At the SevenNet-0 (machine-learned potential) level, Sc3C2Br (P-3m1) shows a conventional cell volume of 94.04 Å³, a number of atoms in the cell of 6 and a volume per atom of 15.67 Å³.
According to DFT-PBEsol, Ni2MnSi (Pm-3m) (remark: not the ground state) has a volume of the conventional unit cell of 180.4 Å³, a number of atoms in the cell of 16 and a volume per atom of 11.27 Å³.
According to r²SCAN+rVV10, InRbI4 (R3c) has a unit cell volume (hexagonal axes) of 4914 Å³ and a number of atoms in the cell of 108.
According to r²SCAN+rVV10, Mo3Se4 (R-3m) (remark: not the ground state) has a cell volume (hexagonal axes, 21 atoms) of 444.9 Å³ and a volume per atom of 21.19 Å³.
According to DFT (r2SCAN), Pd8Ge (I4/mmm) has a unit cell volume of 266.6 Å³ and a number of atoms in the cell of 18.
According to DFT-PBEsol, In2GaAsP2 (Imm2) has a conventional cell volume of 292.7 Å³ and a number of atoms in the cell of 12.
According to DFT (r2SCAN), Al6In2As7Sb (P3m1) has a volume of the conventional unit cell of 398.9 Å³ and a number of formula units Z of 1.
According to DFT (r2SCAN), cubic sodium tungsten bronze (WNaO3) has a unit cell volume of 58.25 Å³, a number of formula units Z of 1 and a volume per atom of 11.65 Å³.
At the PET-OMAD-S (machine-learned potential) level, Y3LaSb2Se2 (Pm) shows a unit cell volume (8 atoms) of 215.3 Å³.
At the PET-OMat-S (machine-learned potential) level, Cu3Mg (I4/mmm) shows a unit cell volume (Z = 2) of 106.1 Å³.
According to DFT (r2SCAN), ThCo3 (R-3m) has a unit cell volume (hexagonal axes) of 546.8 Å³ and a number of atoms in the cell of 36.
At the r²SCAN+rVV10 level, AuAlSe2 (P42/m) shows a unit cell volume (Z = 2) of 219.8 Å³.
According to DFT (r2SCAN), RuTiB (P-62m) has a unit cell volume of 103.1 Å³, a number of atoms in the cell of 9 and a volume per atom of 11.46 Å³.
At the r²SCAN+rVV10 level, Sc2MgBr6 (C2/m) shows a unit cell volume of 477.9 Å³ and a number of formula units Z of 2.
According to HSE06+D3(BJ), TaS2 (Pa-3) has a cell volume V of 213.2 Å³ and a number of atoms in the cell of 12.
According to PET-OMAD-S (machine-learned potential), BiSbTe3 (Cc) has a unit cell volume of 637.9 Å³, a number of atoms in the cell of 20 and a volume per atom of 31.90 Å³.
According to DFT-PBEsol, Hg6ZnTe7 (R3m) has a cell volume V (hexagonal axes) of 1409 Å³ and a number of formula units Z of 3.
At the DFT-PBEsol level, CoRuY2 (Fm-3m) shows a volume of the unit cell (Z = 4) of 294.2 Å³.
At the rigid-ion Morse (force field) level, Li8SnO6 (R-3) shows a cell volume V (hexagonal axes) of 401.5 Å³ and a number of formula units Z of 3.
At the DFT (r2SCAN) level, ZnPbSTe (P4/mmm) shows a conventional cell volume (4 atoms) of 102.7 Å³.
According to DFT-PBE, Pd4Se3S5 (R3) has a unit-cell volume (hexagonal axes, 36 atoms) of 682.1 Å³ and a volume per atom of 18.95 Å³.
According to MACE-MPA-0 (machine-learned potential), InCuAgPd3 (P3m1) has a conventional cell volume of 96.85 Å³ and a number of atoms in the cell of 6.
At the r²SCAN+D3(BJ) level, W3NbS3Se4Te (Cm) shows a volume of the conventional unit cell (Z = 2) of 492.6 Å³.
At the DFT-PBEsol level, Bi2SrO6 (P-31m) shows a unit cell volume of 144.1 Å³, a number of atoms in the cell of 9 and a volume per atom of 16.02 Å³.